Computed values

Ni₃PtSiGe₃ (space group Pm) by MACE-MPA-0 (machine-learned potential) → volume of the unit cell 113.0 Å³, number of atoms in the cell 8